First-principles data

When Mg2OS (#59) (pressurized to 6 GPa) is calculated with vdW-DF2, the mean atomic volume is 14.0 Å^3/atom.